YTaP2Cl2 (space group P-6m2) by rev-vdW-DF2 -> volume of the conventional unit cell 123.3 Å³, number of formula units Z 1
Ca2PdSi2 (space group P4/mbm, No. 127) by DFT-r2SCAN -> cell volume V (10 atoms) 202.8 Å³
AcIrF7 (space group P21, No. 4) by DFT-r2SCAN -> unit cell volume 303.3 Å³, number of formula units Z 2, volume per atom 16.85 Å³
rhombohedral dysprosium oxyfluoride by DFT-HSE06 -> unit cell volume (hexagonal axes, 18 atoms) 240.1 Å³, volume per atom 13.34 Å³
KTaSe2 (space group P63/mmc) by DFT-HSE06 -> unit-cell volume 179.3 Å³, number of atoms in the cell 8
MgGa2 (space group P63/mmc, No. 194) by DFT-r2SCAN -> unit cell volume 110.2 Å³, number of atoms in the cell 6
Rb3Ag2F6 (space group C2/c, No. 15) by DFT-r2SCAN -> unit cell volume 820.2 Å³, number of formula units Z 4
PbGe4 (space group R3m, No. 160) by PET-OMat-S (machine-learned potential) -> conventional cell volume (hexagonal axes) 830.5 Å³, number of atoms in the cell 30, volume per atom 27.68 Å³
Pb2NbTiO6 (space group Pmm2, No. 25) by DFT-r2SCAN -> volume of the unit cell (10 atoms) 128.7 Å³
ZnSnP14 (space group Pnma) by DFT-HSE06 -> unit cell volume 1360 Å³, number of atoms in the cell 64, volume per atom 21.25 Å³
TiPd3 (space group I4/mmm, No. 139) by OFR2 -> conventional cell volume (Z = 2) 116.9 Å³
Sr2Ag2SeTeF2 (space group P4mm, No. 99) by DFT-r2SCAN -> conventional cell volume 171.6 Å³, number of formula units Z 1